Computed values

RbK2RuO4 (I-4) was studied in r²SCAN, where its electron effective mass mn* (density of states) equals 16 m_e, its effective density of states in the conduction band at 300 K equals 1.5e+21 cm⁻³, its energy difference from the first conduction band to the next with the same spin equals 0.00 eV, its hole mass equals 18 m_e, its mdh* equals 12 m_e and its effective density of states in the valence band at 300 K equals 1e+21 cm⁻³.

Within r²SCAN, Nb2 Ta1 W1 (P4/mmm) is found to have an E_form of 0.00 eV atom⁻¹.

Within r²SCAN, the (105) face of Al1 Ti4 (Imma) is found to have a work function φ of 4.24 eV.

RbTiVS4 (Cm) was studied in r²SCAN, where its largest local spin moment inside an integration sphere equals 1.59 μ_B.

Within r²SCAN, Eu3ZnNb2O9 (P-3m1) is found to have a total magnetic moment per atom of 1.40 Bohr magnetons per atom.

Al3 Pt1 Zr2 (P3m1) was studied in r²SCAN, where its frequency of the lowest Γ-point optical mode (negative values denote imaginary frequencies) equals 24.36 cm^-1.

Within r2SCAN+rVV10, Ag1 Bi1 Ge1 Te3 (Imm2) is found to have a N(EF) including spin-orbit coupling of 0.06 per eV per atom.

Within r2SCAN with HSE06 band edges, a Ge_i center in ilmenite-type MgGeO3 (R-3) (under the most favorable growth conditions for the defect) (remark: further charges may be stable) is found to have a formation energy E_f of the defect with charge +4 for a Fermi level at the top of the valence band of -7.65 eV and a formation energy E_f of the defect with charge 0 for a Fermi level at the top of the valence band of 7.84 eV.

F1 Gd3 O12 Se4 (P6_3mc) was studied in r²SCAN, where its shortest Se–O bond length equals 1.69 Å and its shortest Gd–F bond length equals 2.36 Å.

Within r2SCAN+rVV10, Bi4 La8 Sb1 Te3 (R-3m) is found to have a Bader partial charge averaged over La sites of 1.54 e, a Bader partial charge averaged over Bi sites of -1.61 e, a Bader partial charge averaged over Sb sites of -1.69 e and a Bader partial charge averaged over Te sites of -1.40 e.

Al8 Fe4 Ti1 (I4/mmm) was studied in r²SCAN, where its K0 equals 126 GPa.

Cmcm HfSi2(010) on Pm-3m SmRh(110) was studied in r2SCAN+rVV10, where its ideal work of separation (W_sep) equals 3.55 J/m2, its minimum interfacial distance equals 2.37 Å and its work function difference (HfSi2 minus SmRh) equals 1.85 eV.

Heusler Co2TaAl was studied in PBEsol, where its E_form equals -0.48 eV atom⁻¹.

Within BEEF-vdW, Fe3 Pt1 (P2/m) (fixed Fe3Ni cell) is found to have a total magnetic moment per atom of 2.06 Bohr magnetons per atom. Experiment gives unstrained Fe3 Pt1 (Cu3Au (L1_2) type, ordered, Pm-3m) a saturation moment per atom of 2.2 μB (extrapolated to 0 K, magnetization).

C12 O12 Ru4 S4 (I-43m) (under 4.5 GPa pressure) was studied in GW (G0W0@PBE), where its calculated smallest direct gap equals 4.171 eV.

Lu(OH)Se (P21/m) was studied in r²SCAN, where its K0 equals 72 GPa.